Pt2Pd2Fe3Co3 [Pmm2] (1 + 1 superlattice) was studied in r²SCAN, where its density of states within about 0.4 eV of the Fermi level equals 0.750 states/eV per atom, its spin polarisation near the Fermi level equals -61.52 % and its largest spin moment on one atom equals 3.118 μB.
Within r2SCAN+rVV10, AgGa₂Se₄ [P4̄2m] is found to have a wavelength (dip in reflectance) of 580 nm and a reflectance (dip in reflectance) of 14 %.